We ran r2SCAN on ScCu3Al2 [P63/mmc] and found that its quadrupole coupling size (Al) is 3.64 MHz and its highest NQR line (Al) is 1.09 MHz.
When AlCrSe3 [P21/m] is calculated with r2SCAN+rVV10, the quadrupole coupling size (Cr) is 9.36 MHz and the highest NQR line (Cr) is 4.76 MHz.